Computed values

La₂NiAl in No. 160 by r2SCAN meta-GGA => optical absorption per unit volume of a small spherical particle in water between 400 and 700 nm 15 μm²/μm³, optical absorption per unit volume of a small spherical particle in water between 700 and 1350 nm 5.1 μm²/μm³
Ti2CrNi in Fm-3m by r2SCAN meta-GGA => optical absorption per unit volume of a small spherical particle in water between 400 and 700 nm 11 μm²/μm³, optical absorption per unit volume of a small spherical particle in water between 700 and 1350 nm 3.7 μm²/μm³
Li₃Si₉B₃₆C in No. 160 by r2SCAN meta-GGA => optical absorption per unit volume of a small spherical particle in water between 400 and 700 nm 3.2 μm²/μm³, optical absorption per unit volume of a small spherical particle in water between 700 and 1350 nm 14 μm²/μm³
CuInGa in No. 131 by r2SCAN meta-GGA => optical absorption per unit volume of a small spherical particle in water between 400 and 700 nm 8.2 μm²/μm³, optical absorption per unit volume of a small spherical particle in water between 700 and 1350 nm 3.2 μm²/μm³
MgPt₇Ge₂ in No. 139 by r2SCAN meta-GGA => optical absorption per unit volume of a small spherical particle in water between 400 and 700 nm 14 μm²/μm³, optical absorption per unit volume of a small spherical particle in water between 700 and 1350 nm 3.9 μm²/μm³
YMg5Ir in Cmcm by r2SCAN meta-GGA => optical absorption per unit volume of a small spherical particle in water between 400 and 700 nm 18 μm²/μm³, optical absorption per unit volume of a small spherical particle in water between 700 and 1350 nm 3.7 μm²/μm³
Hf₂Rh₃Pt₃ in No. 47 by r2SCAN meta-GGA => optical absorption per unit volume of a small spherical particle in water between 400 and 700 nm 7.8 μm²/μm³, optical absorption per unit volume of a small spherical particle in water between 700 and 1350 nm 5.3 μm²/μm³
Ir4AgB3 in Pmmm by r2SCAN meta-GGA => optical absorption per unit volume of a small spherical particle in water between 400 and 700 nm 13 μm²/μm³, optical absorption per unit volume of a small spherical particle in water between 700 and 1350 nm 7.1 μm²/μm³
ZrPtGa in No. 189 by r2SCAN meta-GGA => optical absorption per unit volume of a small spherical particle in water between 400 and 700 nm 11 μm²/μm³, optical absorption per unit volume of a small spherical particle in water between 700 and 1350 nm 4.1 μm²/μm³
Ti₅PdPt₂ in No. 115 by r2SCAN meta-GGA => optical absorption per unit volume of a small spherical particle in water between 400 and 700 nm 14 μm²/μm³, optical absorption per unit volume of a small spherical particle in water between 700 and 1350 nm 3.9 μm²/μm³
Ni₅ZnB₂ in No. 71 by r2SCAN meta-GGA => optical absorption per unit volume of a small spherical particle in water between 400 and 700 nm 18 μm²/μm³, optical absorption per unit volume of a small spherical particle in water between 700 and 1350 nm 4.6 μm²/μm³
Nb5Ge in Cmmm by r2SCAN meta-GGA => optical absorption per unit volume of a small spherical particle in water between 400 and 700 nm 12 μm²/μm³, optical absorption per unit volume of a small spherical particle in water between 700 and 1350 nm 3.2 μm²/μm³
Y₄CON₂ in No. 139 by r2SCAN meta-GGA => optical absorption per unit volume of a small spherical particle in water between 400 and 700 nm 12 μm²/μm³, optical absorption per unit volume of a small spherical particle in water between 700 and 1350 nm 5.9 μm²/μm³
Pd6ScO8 in Fm-3m by r2SCAN meta-GGA => optical absorption per unit volume of a small spherical particle in water between 400 and 700 nm 8.9 μm²/μm³, optical absorption per unit volume of a small spherical particle in water between 700 and 1350 nm 1.1 μm²/μm³
LaPdSiN in No. 129 by r2SCAN meta-GGA => optical absorption per unit volume of a small spherical particle in water between 400 and 700 nm 17 μm²/μm³, optical absorption per unit volume of a small spherical particle in water between 700 and 1350 nm 15 μm²/μm³
CaNi₄Ge₂ in No. 136 by r2SCAN meta-GGA => optical absorption per unit volume of a small spherical particle in water between 400 and 700 nm 22 μm²/μm³, optical absorption per unit volume of a small spherical particle in water between 700 and 1350 nm 4.4 μm²/μm³